LaAsS3 (P2_1/m, #11); r²SCANh; electronic contribution to the dielectric constant: 6.90; minimum optical phonon frequency at q = 0: -21 cm⁻¹; highest zone-centre phonon wavenumber with the longitudinal-optical (LO) correction: 419 cm⁻¹
Hf4Pd3Pt (Pm, #6); DFT (r2SCAN); (ρλ)_max (worst transport axis): 19.3 ×10⁻¹⁶ Ω m²
Nb3Si2(100) [P4/mbm] on W(110) [Im-3m]; r²SCAN+rVV10; work of separation (WoS): 4.39 J/m^2; shortest nearest-neighbor distance across the interface: 2.43 angstrom; ΔΦ (Nb3Si2 relative to W): -1.55 eV
V2Pd9Zn (P4/mmm); DFT (r2SCAN); B0: 179 GPa
Sr3CuIrO6 (C2/c, #15); PBEsol+DMFT; long-time d-shell moment in the paramagnet (maximum over sites): 0.834 Bohr magnetons; largest instantaneous d-electron local moment: 0.951 Bohr magnetons
hexagonal Ge2Sb2Te5 (P-3m1), Ge 3d core level, reference: germanium, in space group 227; DFT (r2SCAN); EB measured from E_VBM: 29.84 eV; core-level binding energy shift: 0.48 eV; initial-state CLS: 0.60 eV; relaxation contribution to the binding energy shift: -0.12 eV
LaPd2Bi2 (P2_1/m, #11); r²SCAN+rVV10; interband ε2 averaged over 800–2500 nm: 32
Mg5AlSn4 (P4/mmm, #123); DFT (r2SCAN); average volume of magnesium atoms by Bader partitioning: 7.7 Å3; average volume of aluminum atoms by Bader partitioning: 35.4 Å3; average volume of tin atoms by Bader partitioning: 37.9 Å3
C9H8O4S (P-1, #2), substitutional F on the O site (F_O), Wyckoff 2i, x = 0.24, y = 0.61, z = 0.89, at equilibrium with the decomposition phases; r²SCAN+rVV10 with HSE06 band edges; ΔEf(q = 0) with the Fermi energy at the VBM: 2.60 eV; ΔEf(q = -1) with the Fermi energy at the VBM: 3.85 eV; ΔEf(q = -2) with the Fermi energy at the VBM: 7.63 eV
Tl2Cu3NpF12 (R-3m); r²SCAN+U+rVV10; magnetic polarization J: 0.078 T
Ba4YbMn3O12 (R-3m, #166); r²SCAN+U; magnetization M: 0.05 μB/atom
Y6MnSi2S14 (P3), (10-10) surface, ending in half a plane of Mn over S, from the bulk band edges; hybrid DFT (HSE06); CBM depth below vacuum: 2.86 eV
ScNi2Ge2 (P4/nmm, #129); DFT (r2SCAN); 3d orbital population per Sc atom (occupied states): 1.8; barycentre of the filled part of the Sc 3d band referenced to the Fermi energy: -2.14 eV; 3d orbital population per Ni atom (occupied states): 8.9; barycentre of the filled part of the Ni 3d band referenced to the Fermi energy: -2.32 eV; 4s orbital population per Ge atom (occupied states): 1.4; barycentre of the filled part of the Ge 4s band referenced to the Fermi energy: -9.45 eV
AsSCl (P21/m); MACE-MPA-0+D3(BJ) (machine-learned potential); lowest optical-branch frequency at the BZ center (negative for an imaginary mode): -74.28 cm⁻¹
Sc5Ge2Bi (I4/mcm, #140); DFT (r2SCAN); average volume of scandium atoms by Bader partitioning: 13.9 Å3; average volume of germanium atoms by Bader partitioning: 30.0 Å3; average volume of bismuth atoms by Bader partitioning: 41.5 Å3
URuSb2 (P4/nmm); DFT (PBEsol); magnetization M: 0.30 μB/atom
Ag2SiO3 (P2_12_12_1, #19); r²SCAN + SOC (remark: The undoped crystal's own electrons and holes change the coefficient by 10 μV/K or more up to 10¹⁹ per cm³ at 900 K, and the second set's often at heavier doping and lower temperature too. Those values, of which some even have their sign reversed, hang on the gap, and on giving electrons and holes the same relaxation time. r2SCAN usually makes a gap too narrow. HSE06 gives these bands a gap of 2.00 eV); intrinsic conductivity normalised by the relaxation time τ at 600 K: 0.00053 ×10¹⁸ per Ω m s; intrinsic conductivity normalised by the relaxation time τ at 900 K: 0.025 ×10¹⁸ per Ω m s
SrRhPtSi2 (I-4m2); DFT (r2SCAN); average volume of strontium atoms by Bader partitioning: 16.7 Å3; average volume of rhodium atoms by Bader partitioning: 19.3 Å3; average volume of platinum atoms by Bader partitioning: 22.9 Å3; average volume of silicon atoms by Bader partitioning: 15.3 Å3
La2Mg3Cu2Al (Cm); DFT (r2SCAN); formation energy from the elements: -0.22 eV atom⁻¹
ErAgSn (P6_3mc, #186); r²SCAN + SOC (remark: The undoped crystal's own electrons and holes change the coefficient by 10 μV/K or more up to 10²⁰ per cm³ at 300 K, up to 10²⁰ at 600 K and up to 10²¹ at 900 K, and the second set's often at heavier doping and lower temperature too. Those values, of which some even have their sign reversed, hang on the overlap, and on giving electrons and holes the same relaxation time. r2SCAN can close a real gap. In the DFT code and without spin-orbit coupling, HSE06 gives these bands no gap); intrinsic σ/τ along the a axis at room temperature: 100 ×10¹⁸ per Ω m s; intrinsic σ/τ along the a axis at 600 K: 100 ×10¹⁸ per Ω m s; intrinsic σ/τ along the a axis at 900 K: 100 ×10¹⁸ per Ω m s; relaxation-time-normalized electrical conductivity of the undoped crystal parallel to the c axis at room temperature: 39 ×10¹⁸ per Ω m s; relaxation-time-normalized electrical conductivity of the undoped crystal parallel to the c axis at 600 K: 40 ×10¹⁸ per Ω m s; relaxation-time-normalized electrical conductivity of the undoped crystal parallel to the c axis at 900 K: 42 ×10¹⁸ per Ω m s
Tb5Ru19P12 (P-62m, #189); DFT (r2SCAN); (ρλ)_max (worst transport axis): 69.5 ×10⁻¹⁶ Ω m²
CsKAu2Cl8 (C2, #5), m/n superlattice, m = 1, n = 1; LAK; computed band gap Eg: 2.44 eV
Cu2InAlSe4 (I-4, #82); HSE06 + SOC; Seebeck coefficient at zero doping and T = 900 K: -553 μV K⁻¹
Ba2Pt2Au (Immm, #71); DFT (r2SCAN); modulus of rigidity: 23.5 GPa; elastic modulus (E): 63.3 GPa; Poisson's ratio (μ): 0.35; ρ_calc: 10.9 g/cm3; B: 69.0 GPa; universal anisotropy index A^U: 0.67